First-principles data

We ran HSE on NaFeO6I in P312 and found that its lowest zone-centre optic mode frequency (negative when imaginary) is 137.7 cm⁻¹.

We ran DFT-LDA on Ba3InO in Pm-3m and found that its lowest zone-centre optic mode frequency (negative when imaginary) is 31.77 cm⁻¹.